Computed values

crystal; space group; case; theory; remark; result; expt.
ZnO; F-43m, No. 216; hydrogen interstitial; r2SCAN with HSE06 band edges; -; "trap level Et − Ev (0/1+) 2.37 eV; trap depth Ec − Et (0/1+) 0.03 eV"; ZnO (P63mc): defect level below the conduction band = 37 meV, or 0.037 eV (for H, donor, interstitial)
HfO2; Pca21; Ti on Hf's site next to a vacancy of Hf; HSE; "Ti_Hf–v_Hf(-4) may not be converged; Ti_Hf–v_Hf(-5) may not be converged; Ti_Hf–v_Hf can rearrange into a lower defect"; "trap level Et − Ev (5−/4−) 4.67 eV; trap depth Ec − Et (5−/4−) 1.41 eV"; -
chalcopyrite AgAlS2; -; interstitial silver; HSE; further charges may be stable; "trap level Et − Ev (1−/1+) 3.00 eV; trap depth Ec − Et (1−/1+) 0.15 eV"; -
BiCuS2; Pnma, No. 62; lead atom occupying a bismuth lattice site; r2SCAN+rVV10 with HSE06 band edges; -; "trap level Et − Ev (1−/0) 0.06 eV; trap depth Ec − Et (1−/0) 1.24 eV"; -
chalcopyrite CdSiAs2; -; indium atom occupying a cadmium lattice site; r2SCAN with HSE06 band edges; further charges may be stable; "trap level Et − Ev (0/1+) 1.42 eV; trap depth Ec − Et (0/1+) 0.01 eV"; -
ordered In0.125Ga0.875As; F-43m, No. 216; oxygen atom occupying an arsenic lattice site, site multiplicity 16, Wyckoff letter e, coordinates 0.13 0.13 0.13; HSE; -; "trap level Et − Ev (1−/1+) 0.89 eV; trap depth Ec − Et (1−/1+) 0.16 eV"; -
Nb2O2(SO4)3; Pna2_1, No. 33; fluorine atom occupying an oxygen lattice site, 4a (0.12, 0.65, 0.23); r2SCAN with HSE06 band edges; -; "trap level Et − Ev (0/1+) 3.44 eV; trap depth Ec − Et (0/1+) 1.31 eV"; -
alpha-GaN; -; hydrogen interstitial next to a calcium atom occupying a gallium lattice site; HSE; -; "trap level Et − Ev (0/1+) 0.04 eV; trap depth Ec − Et (0/1+) 3.16 eV"; -
4H-SiC; -; interstitial carbon next to a titanium atom occupying a silicon lattice site; r²SCAN; -; "trap level Et − Ev (0/2+) 0.68 eV; trap level Et − Ev (1−/0) 1.83 eV; trap level Et − Ev (2−/1−) 2.33 eV"; -
beta-Tl2TeO3; -; vacancy on the oxygen sublattice, site multiplicity 4, Wyckoff letter e, coordinates 0.41 0.7 0.3; r2SCAN+rVV10 with HSE06 band edges; further charges may be stable; "trap level Et − Ev (0/2+) 1.48 eV; trap depth Ec − Et (0/2+) 1.61 eV"; -
O66.67Ti33.33 glass; -; osmium atom occupying a titanium site, site average; HSE; "this method failed its lab check; a learned potential made the glass"; "trap level Et − Ev (2−/1−) 3.52 eV; trap depth Ec − Et (2−/1−) 0.72 eV; trap level Et − Ev (2−/0) 3.40 eV; trap depth Ec − Et (2−/0) 0.84 eV"; -
GaNbO4; C2/m, No. 12; interstitial niobium; HSE; -; "trap level Et − Ev (1+/2+) 3.92 eV; trap depth Ec − Et (1+/2+) 1.20 eV; trap level Et − Ev (0/1+) 4.14 eV; trap depth Ec − Et (0/1+) 0.98 eV"; -